Computed values

When Ba5Tl3 in P63/mcm (wavelength: 555, thickness: 10) is calculated with PBEsol, from the optical spectrum, the conduction-electron plasma energy is 2.04 eV.
When a vanadium dopant on an iron site in cubic BaFeO3 in Pm-3m, cubic (sublattice concentration 1/7) is calculated with PBEsol+DMFT, the largest screened d-shell local moment in the paramagnetic phase is 3.946 μB and the maximum short-time (τ = 0) d-shell moment is 4.083 μB.